Simulation summary

SrLuCuS$_{2}$Se in Cmcm, no. 63
functional: PET-OMat-S (machine-learned potential)
cell volume (Z = 4): 542.3 Å³
volume per atom: 22.60 Å³

SrPbBaBN$_{3}$ in I4/mmm, no. 139
functional: PET-MAD-S 1.6 (machine-learned potential)
unit cell volume (Z = 4): 523.6 Å³

bcc Bi
functional: DFT-PBE
volume of the conventional unit cell (2 atoms): 63.07 Å³
volume per atom: 31.54 Å³

Pb$_{2}$Fe$_{2}$OS$_{2}$F$_{2}$ in I4/mmm, no. 139
functional: DFT-PBEsol
cell volume (Z = 2): 283.3 Å³
volume per atom: 15.74 Å³

In2Al5Sb4As3 in R3m
functional: DFT-PBEsol
volume of the unit cell (hexagonal axes): 1172 Å³
number of formula units Z: 3

In$_{3}$AlP$_{3}$Sb in Pmm2, no. 25
functional: PET-OMat-S+D3(BJ) (machine-learned potential)
volume of the conventional unit cell: 210.0 Å³
number of atoms in the cell: 8

MgZnSe$_{2}$ in R3m, no. 160
functional: MACE-MPA-0+D3(BJ) (machine-learned potential)
unit cell volume (hexagonal axes): 293.7 Å³
number of formula units Z: 3
volume per atom: 24.48 Å³

ordered MoSe$_{0.5}$Te$_{1.5}$ in Imm2, no. 44
functional: DFT (LDA)
unit cell volume: 560.9 Å³
number of atoms in the cell: 24
volume per atom: 23.37 Å³

NaW$_{2}$O$_{6}$ in P4/mmm, no. 123
functional: DFT-r2SCAN
cell volume (Z = 1): 112.7 Å³

Ni4TiSi3 in R3
functional: DFT-r2SCAN
unit cell volume (hexagonal axes, 24 atoms): 282.0 Å³

scheelite-type KO$_{4}$I
functional: DFT-PBEsol
unit cell volume: 410.7 Å³
number of formula units Z: 4
volume per atom: 17.11 Å³

B$_{4}$NAsSb$_{2}$ in P3m1, no. 156
functional: DFT-PBEsol
unit cell volume (8 atoms): 112.2 Å³

CuNi$_{3}$O$_{4}$ in Cmmm, no. 65
functional: r2SCAN+U
cell volume V (Z = 2): 148.5 Å³
volume per atom: 9.280 Å³

brizziite (NaSbO$_{3}$)
functional: LAK
volume of the conventional unit cell (hexagonal axes): 387.0 Å³
number of formula units Z: 6

SnGeSSe3 in Pm
functional: PET-OMAD-S+D3(BJ) (machine-learned potential)
unit cell volume: 257.8 Å³
number of atoms in the cell: 12
volume per atom: 21.48 Å³

Th$_{2}$ZrPt$_{3}$Sn$_{3}$ in P3m1, no. 156
functional: DFT-r2SCAN
volume of the unit cell (Z = 1): 221.8 Å³